Calculated properties

Calculations on C₃H₁₄Cl₅N [Cc, No. 9] with r2SCAN+rVV10 shifted to the HSE06 gap yield an onset of direct absorption at 1 per μm of 7.30 eV, a theoretical onset above band gap of 0.06 eV, an onset of direct absorption at 10 per μm of 7.63 eV, a direct absorption at 589 nm of 0.00 per μm and an efficiency of an ideal solar cell 0.5 μm thick by direct absorption of 0.0 %.

Calculations on ZrSn2F8 [C2/m] with r2SCAN+rVV10 shifted to the HSE06 gap yield an onset of direct absorption at 1 per μm of 5.25 eV, a theoretical onset above band gap of 0.37 eV, an onset of direct absorption at 10 per μm of 5.30 eV, a direct absorption at 589 nm of 0.00 per μm and an efficiency of an ideal solar cell 0.5 μm thick by direct absorption of 0.0 %.

Calculations on NaGdCoWO₆ [P2₁, No. 4] with r2SCAN+U shifted to the HSE06 gap yield an onset of direct absorption at 1 per μm of 3.88 eV, a theoretical onset above band gap of 0.19 eV, an onset of direct absorption at 10 per μm of 4.27 eV, a direct absorption at 589 nm of 0.00 per μm and an efficiency of an ideal solar cell 0.5 μm thick by direct absorption of 0.2 %.

Calculations on AcIn(PO₄)₂ [P-3, No. 147] with r2SCAN shifted to the HSE06 gap yield an onset of direct absorption at 1 per μm of 6.78 eV, a theoretical onset above band gap of 0.50 eV, an onset of direct absorption at 10 per μm of 7.69 eV, a direct absorption at 589 nm of 0.00 per μm and an efficiency of an ideal solar cell 0.5 μm thick by direct absorption of 0.0 %.